Computed values

cubic BaCl2 by PET-OMAD-S (machine-learned potential) -> unit cell volume 380.6 Å³, number of formula units Z 4, volume per atom 31.72 Å³
Co2In3 (space group P-3m1) by HSE06 (remark: doubtful) -> unit cell volume (5 atoms) 99.71 Å³